ordered Mg$_{0.25}$Zn$_{0.75}$Se (space group Cm)
functional: GGA-PBEsol
average distance from Zn to its 4 nearest neighbors: 2.455 Å
average distance from Mg to its 4 nearest neighbors: 2.536 Å